{"compound": "MgNiMnF6", "space_group": "P42nm", "system": "temperature: 300", "method": "Boltzmann equation in r2SCAN+U", "average phonon linewidth-to-frequency ratio at 300 K from the Boltzmann transport equation with r2SCAN+U [%]": 1.88, "κC/(κP + κC) at T = 300 K (r2SCAN+U phonon BTE) [%]": 7.56}
{"compound": "monoclinic MgFeV4O12", "space_group": "C2/c", "system": "temperature: 300", "method": "Boltzmann equation in r2SCAN+U", "average phonon linewidth-to-frequency ratio at 300 K from the Boltzmann transport equation with r2SCAN+U [%]": 5.69, "κC/(κP + κC) at T = 300 K (r2SCAN+U phonon BTE) [%]": 44.97}